DFT results

formula & space group & case & functional & remark & result \\
\hline
AgCuCl6 & R-3 & - & PBEsol+DMFT & - & largest lasting moment of a d shell in the paramagnet 0.004 μB; largest instantaneous moment of a d shell 0.293 μB \\
cubic Ba₄Pa₃VO₁₂ & Im3̄m & - & r2SCAN & - & unscreened plasma energy of free electrons 0.64 eV; lowest plasmon 0.27 eV; interband onset 1.64 eV; width of clear window above plasmon 1.37 eV; sunlight absorbed by an opaque piece 86 %; daylight through a 10 nm film 83 % \\
orthorhombic Pd₃SbTe & Pmc2₁ & - & r2SCAN & - & reflectance (450 nm) 52 %; reflectance (550 nm) 60 %; reflectance (633 nm) 58 %; reflectance (650 nm) 57 % \\
orthorhombic Ba₂MgBiSb & Cmc2₁ & - & r2SCAN+rVV10 & - & energy above hull 5 meV/atom; cohesive energy 3.41 eV/atom; density 5.39 g/cm³; formation energy with spin-orbit coupling -1.081 eV/atom \\
orthorhombic YGe & Pnma & - & r2SCAN & - & shear modulus 62.1 GPa; Young's modulus 150 GPa; Poisson ratio 0.21; density 5.91 g/cm³; hydrostatic bulk modulus 85.5 GPa; universal anisotropy index 0.27 \\
Sr2LaAu6 & P6/mmm & - & r2SCAN & - & electrons per atom (filled shells, La 5d) 2.1; band centre from the Fermi level (filled shells, La 5d) -2.94 eV; electrons per atom (filled shells, La 4f) 0.2; band centre from the Fermi level (filled shells, La 4f) -2.48 eV; electrons per atom (filled shells, Au 5d) 9.8; band centre from the Fermi level (filled shells, Au 5d) -4.58 eV \\
trigonal In₄Sb₂S₉ & P3̄c1 & evaluated at temperature T = 300 K & r2SCAN & - & frequency below which heat is carried (50%) 32 cm-1; frequency below which heat is carried (90%) 124 cm-1 \\
orthorhombic Y₄InN₃ & Cmcm & - & r2SCAN & - & shear modulus 83 GPa; Young's modulus 202 GPa \\
a-Ni₈₀Si₂B₁₈ & - & - & r2SCAN & a learned potential made the glass & density 8.41 g/cm³ \\
orthorhombic BaPdIn₂ & Cmcm & - & r2SCAN & - & unscreened plasma energy of free electrons 3.88 eV; least unscreened plasma energy over polarisations 3.68 eV; lowest plasmon 10.15 eV; plasmonic quality −ε1/ε2 at 633 nm 0.22; sunlight absorbed by an opaque piece 41 %; daylight through a 10 nm film 33 % \\
monoclinic Ca₂WO₅ & C2 & - & r2SCAN & - & electronic permittivity 3.42; ionic permittivity 5.90; refractive index 1.85; birefringence 0.092; reflectance below the gap 0.089; electronic polarisability 12.8 Å³ per formula unit \\
Pd6AlPb & Amm2 & - & PET-OMat-S (machine-learned potential) & - & volume 16.2 Å³/atom \\
cubic nitrogen trifluoride (NF₃) & I4̄3d & element: F & the Bethe-Salpeter equation for an X-ray absorption spectrum (on r2SCAN's bands) & - & cross-section at the first peak of the F K edge by the Bethe-Salpeter equation 4.79 Mb \\
melt-quenched amorphous Y₀.₃₇Si₀.₃₃Al₀.₃O₁.₃₁₇N₀.₂₃₂ & - & - & r2SCAN+rVV10 & a learned potential made the glass & Cahill-Pohl minimum thermal conductivity at 300 K 1.1 W/(m K); Cahill-Pohl minimum thermal conductivity at high temperature 1.4 W/(m K); longitudinal speed of sound 6.36 km/s; transverse speed of sound 3.41 km/s \\
cubic ordered Hf₀.₅Zr₀.₅Co & Fm3̄m & - & r2SCAN & - & states at the Fermi level per eV per atom of its element (Hf 5d) 0.54; states at the Fermi level per eV per atom of its element (Zr 4d) 0.57; states at the Fermi level per eV per atom of its element (Co 3d) 0.17 \\
monoclinic (ClO₂)BF₄ & Cc & - & r2SCAN+rVV10 & - & electrons per atom (filled shells, B 2p) 0.8; band centre from the valence band top (filled shells, B 2p) -4.02 eV; electrons per atom (filled shells, Cl 3p) 2.7; band centre from the valence band top (filled shells, Cl 3p) -6.69 eV; electrons per atom (filled shells, O 2p) 4.3; band centre from the valence band top (filled shells, O 2p) -3.18 eV \\